compound & space group & case & functional & remark & result \\
\hline
α-Al2O3 & R-3c & C on O's site next to Ga on Al's site & HSE06 hybrid DFT & - & binding energy for neutral defects (energy released on pairing) 0.30 eV \\
zinc blende Si₀.₅Ge₀.₅ & F-43m & tin–phosphorus defect pair (Sn_Ge–P_Ge), alloy with ordered site occupancy & HSE06 hybrid DFT & P_Ge–Sn_Ge(+1) can rearrange into a lower defect; Sn_Ge(0) can rearrange into a lower defect & binding energy for P_Ge⁺¹ + Sn_Ge⁰ -> (P_Ge-Sn_Ge)⁺¹ (energy released on pairing) 0.02 eV \\
β-Ga2O3 & C2/m & N on O's site next to Zn on Ga's site & PBE0 & - & binding energy for N_O⁺⁴ + Zn_Ga⁻¹ -> (N_O-Zn_Ga)⁺³ (energy released on pairing) 1.81 eV; binding energy for N_O⁺² + Zn_Ga⁰ -> (N_O-Zn_Ga)⁺² (energy released on pairing) 1.49 eV; binding energy for N_O⁺¹ + Zn_Ga⁻¹ -> (N_O-Zn_Ga)⁰ (energy released on pairing) 0.51 eV; binding energy for N_O⁰ + Zn_Ga⁻¹ -> (N_O-Zn_Ga)⁻¹ (energy released on pairing) -0.07 eV; binding energy for N_O⁻¹ + Zn_Ga⁻¹ -> (N_O-Zn_Ga)⁻² (energy released on pairing) -0.73 eV \\
fluorite CaF₂ & - & lanthanum–lanthanum defect pair (La_Ca–La_Ca) & PBE0 & the host may rearrange around La_Ca–La_Ca(-1); the host may rearrange around La_Ca(-1) & binding energy for La_Ca⁻¹ + La_Ca⁰ -> (La_Ca-La_Ca)⁻¹ (energy released on pairing) 1.24 eV \\
InGaZnO₄ & P2/m & hydrogen–vacancy defect pair (Hᵢ–Vac_O), alloy with ordered site occupancy & r2SCAN meta-GGA & - & binding energy for Vac_O⁰ + Hᵢ⁺¹ -> (Vac_O-Hᵢ)⁺¹ (energy released on pairing) 1.08 eV \\
low quartz (SiO₂) & - & vacancy–carbon defect pair (Vac_O–C_O) & PBE0 & the host may rearrange around C_O–v_O(+4); C_O–v_O(+4) may not be converged & binding energy for C_O⁺² + Vac_O⁺² -> (C_O-Vac_O)⁺⁴ (energy released on pairing) -2.19 eV \\
Ge-I & - & nitrogen–boron defect pair (N_Ge–B_Ge) & HSE06 hybrid DFT & - & binding energy for B_Ge⁻¹ + N_Ge⁺¹ -> (B_Ge-N_Ge)⁰ (energy released on pairing) 0.07 eV; binding energy for B_Ge⁻¹ + N_Ge⁰ -> (B_Ge-N_Ge)⁻¹ (energy released on pairing) -0.21 eV; binding energy for B_Ge⁻¹ + N_Ge⁻¹ + e⁻ -> (B_Ge-N_Ge)⁻³ (energy released on pairing) -0.44 eV; binding energy for B_Ge⁻¹ + N_Ge⁻¹ + 2 e⁻ -> (B_Ge-N_Ge)⁻⁴ (energy released on pairing) -0.41 eV \\
monoclinic ZrO₂ & P2₁/c & yttrium–silicon defect pair (Y_Zr–Si_Zr) & PBE0 & - & binding energy for Si_Zr⁺¹ + Y_Zr⁻¹ -> (Si_Zr-Y_Zr)⁰ (energy released on pairing) 0.51 eV; binding energy for Si_Zr⁰ + Y_Zr⁻¹ -> (Si_Zr-Y_Zr)⁻¹ (energy released on pairing) 0.45 eV \\
bixbyite In₂O₃ & Ia-3 & silicon–carbon defect pair (Si_In–C_O) & HSE06 hybrid DFT & C_O–Si_In(+4) has rearranged away from the named sites; the host may rearrange around C_O(+4) & binding energy for C_O⁺⁴ + Si_In⁺¹ + e⁻ -> (C_O-Si_In)⁺⁴ (energy released on pairing) 1.41 eV \\
zircon (ZrSiO₄) & - & nitrogen–aluminum defect pair (N_O–Al_Si) & PBE0 & - & binding energy for Al_Si⁻¹ + N_O⁰ -> (Al_Si-N_O)⁻¹ (energy released on pairing) -0.24 eV; binding energy for Al_Si⁻¹ + N_O⁻¹ -> (Al_Si-N_O)⁻² (energy released on pairing) -0.88 eV \\
3C-SiC & F-43m & B on Si's site next to O on C's site & HSE06 hybrid DFT & - & binding energy for B_Si⁻¹ + O_C⁺² -> (B_Si-O_C)⁺¹ (energy released on pairing) 2.48 eV \\
monoclinic HfO₂ & - & strontium–aluminum defect pair (Sr_Hf–Al_Hf) & HSE06 hybrid DFT & - & binding energy for Al_Hf⁻¹ + Sr_Hf⁻² -> (Al_Hf-Sr_Hf)⁻³ (energy released on pairing) 0.20 eV \\
cubic Y2O3 & Ia-3 & Ge on Y's site next to Hf on Y's site & PBE0 & - & binding energy for Ge_Y⁺¹ + Hf_Y⁺¹ -> (Ge_Y-Hf_Y)⁺² (energy released on pairing) -0.08 eV; binding energy for Ge_Y⁻¹ + Hf_Y⁺¹ -> (Ge_Y-Hf_Y)⁰ (energy released on pairing) 0.59 eV \\
sinoite (Si₂N₂O) & - & oxygen–nitrogen defect pair (O_N–N_O) & PBE0 & - & binding energy for N_O⁰ + O_N⁺¹ -> (N_O-O_N)⁺¹ (energy released on pairing) 0.05 eV; binding energy for N_O⁻¹ + O_N⁺¹ -> (N_O-O_N)⁰ (energy released on pairing) 1.05 eV; binding energy for N_O⁻¹ + O_N⁻¹ -> (N_O-O_N)⁻² (energy released on pairing) 0.12 eV \\
MgO & Fm-3m & vacancy–boron defect pair (Vac_O–B_Mg) & HSE06 hybrid DFT & B_Mg–v_O can rearrange into a lower defect & binding energy for B_Mg⁺¹ + Vac_O⁺² -> (B_Mg-Vac_O)⁺³ (energy released on pairing) 0.48 eV; binding energy for B_Mg⁺¹ + Vac_O⁺¹ -> (B_Mg-Vac_O)⁺² (energy released on pairing) 0.30 eV; binding energy for B_Mg⁺¹ + Vac_O⁰ -> (B_Mg-Vac_O)⁺¹ (energy released on pairing) 0.21 eV; binding energy for B_Mg⁰ + Vac_O⁰ -> (B_Mg-Vac_O)⁰ (energy released on pairing) 0.59 eV; binding energy for B_Mg⁻¹ + Vac_O⁰ -> (B_Mg-Vac_O)⁻¹ (energy released on pairing) 1.05 eV \\
alpha-GaN & - & gallium–boron defect pair (Gaᵢ–B_Ga) & r2SCAN meta-GGA & B_Ga–Ga_i(+3) has rearranged away from the named sites & binding energy for B_Ga⁰ + Gaᵢ⁺³ -> (B_Ga-Gaᵢ)⁺³ (energy released on pairing) 3.17 eV \\